Calculated properties

## Ge1 Mo1 O6 Sr2 (space group P4/mmm), wavelength: 633, thickness: 10
r2SCAN+rVV10 results
average 700–1350 nm optical absorption per particle volume for a small spherical nanoparticle in water: 18.3 μm² per μm³
imaginary part of the interband dielectric function averaged over 800–2500 nm: 3.7